DFT results

formula, symmetry, method, remark, E_form [eV per atom]
Ga2SeS2, Cc, r2SCAN, -, -0.77
SrGeRuO6, P-31c, r2SCAN, -, -1.79
FeGeF6, R-3, PBEsol, -, -2.23
SrPtSn, P2_13, PBEsol, -, -0.79
AgCuIn2Te4, I-42m, PBEsol+D3, doubtful: it includes the strain energy of another functional's geometry, -0.19
Ti3AsN, Cmcm, PBEsol, -, -1.39
CaCu4Ag8, I4/mmm, r2SCAN, -, -0.04
silver indium sulfide, P6_3mc, r2SCAN, -, -0.55